## PbF4 in I41/amd
r²SCAN results
total spin moment: 0.00 μB per formula unit

## Hf2Zr3AlSi2N in C2/c
r²SCAN results
total spin moment: 0.00 μB per formula unit

## A15 V₃Ge in Pm3̄n
r2SCAN+D4 results
total spin moment: 0.50 μB per formula unit

## Sc2Co3Pt in R-3m
WC results
total spin moment: 3.03 μB per formula unit

## HfMnCo4 in F-43m
r²SCAN results
total spin moment: 9.50 μB per formula unit

## triclinic Fe2 Ga1 Ge2 Si1 Y2 in P1
r²SCAN results
total spin moment: 5.07 μB per formula unit

## tetragonal CrPd₁₂Cu₃ intermetallic in P4/mmm
r²SCAN results
total spin moment: 0.00 μB per formula unit

## Cs2NbSCl5 in I4mm
r2SCANh results
total spin moment: 0.00 μB per formula unit

## tetragonal barium ruthenium tantalum oxide (Ba₂RuTaO₆) in P4/mmm
LAK results
remark: another spin order may be lower
total spin moment: 1.05 μB per formula unit

## Sr2MnAlO5 in Ima2
r2SCAN+U results
total spin moment: 0.00 μB per formula unit

## L12 PtNi₃
LDA results
total spin moment: 2.18 μB per formula unit

## tetragonal W₂CuSn intermetallic in P4/nmm
r²SCAN results
total spin moment: 0.00 μB per formula unit

## tetragonal CuAu₃ intermetallic in I4/mmm
r²SCAN results
total spin moment: 0.00 μB per formula unit

## tetragonal cesium calcium phosphide (CsCaP) in P4/nmm
LAK results
total spin moment: 0.00 μB per formula unit

## rhombohedral copper molybdenum chloride (Cu₂MoCl₆) in R3
r2SCAN+D3(BJ) results
remark: another spin order may be lower
total spin moment: 2.00 μB per formula unit

## MnAu2Ga in Fm-3m
rSCAN results
remark: another spin order may be lower
total spin moment: 4.28 μB per formula unit

## triclinic bismuth tin oxide (Bi₂SnO₄) in P1
r2SCAN+rVV10 results
total spin moment: 0.00 μB per formula unit

## orthorhombic rubidium lead bromide in Cmcm
r2SCAN+rVV10 results
total spin moment: 0.00 μB per formula unit

## Ba2Cu2IrO6 in C2/m
r2SCAN+U results
total spin moment: 0.00 μB per formula unit

## cubic Ag8 Br48 Cs16 In1 Sc7 in Fm3̄m
HSEsol results
total spin moment: 0.00 μB per formula unit

## rhombohedral B2 O6 Sr1 Zr1 in R3̄
r²SCAN results
total spin moment: 0.00 μB per formula unit

## isoferroplatinum (FePt₃)
r2SCAN+rVV10 results
remark: not the ground state
total spin moment: 4.75 μB per formula unit

## monoclinic Ag1 Cr1 P2 Se6 in C2
r²SCAN results
total spin moment: 3.0 μB per formula unit

## triclinic titanium silicide (Ti₄Si) in P1̄
r²SCAN results
total spin moment: 0.00 μB per formula unit

## Ce2AuS4 in C2/m
r2SCAN+rVV10 results
total spin moment: 0.00 μB per formula unit

## tetragonal TiFe₂In intermetallic in P4/mmm
WC results
total spin moment: 3.14 μB per formula unit

## trigonal hafnium zirconium vanadium selenide (HfZrVSe₆) in P3m1
LDA results
remark: another spin order may be lower
total spin moment: 1.79 μB per formula unit

## MgAl3ZrN5 in R3m
r²SCAN results
total spin moment: 0.00 μB per formula unit

## rhombohedral C2 Cd1 O6 Zn1 in R3̄
r²SCAN results
total spin moment: 0.00 μB per formula unit

## Y4B3 in Pmma
r²SCAN results
remark: the magnetic order is undecided
total spin moment: 1.73 μB per formula unit

## triclinic Hg1 Mn4 O24 Te4 Y2 in P1̄
r2SCAN+U results
total spin moment: 0.00 μB per formula unit

## rhombohedral nickel gallium tin oxide (NiGaSn₂O₆) in R3
optB86b-vdW+SOC results
remark: another spin order may be lower
total spin moment: 1.47 μB per formula unit